Q: What does G₀W₀@r²SCAN, before the exciton give for Al5In4Be4LiSi6N20 (Pc, no. 7)?
A: The calculated band gap by G0W0, before the exciton is 4.99 eV.